Rh5PdIn6 (space group Cmmm) by r2SCAN -> energy above hull 11 meV/atom, cohesive energy 4.32 eV/atom, states at Fermi level 0.54 per eV per atom, unenhanced Sommerfeld coefficient 15.4 mJ/(mol K²), density 10.91 g/cm³